First-principles data

With HSE06, we obtain for the XPS Si 2p3/2 signal of C40 tantalum disilicide a core-electron binding energy (CEBE) measured from the Fermi level of 99.42 eV.